DFT (r2SCAN) run on LiPrAl2 (space group Cmcm, no. 63) finished: E_form = -0.24 eV/atom
DFT-PBEsol run on Mo2TcAl2Si4 (space group C222, no. 21) finished: E_form = -0.57 eV/atom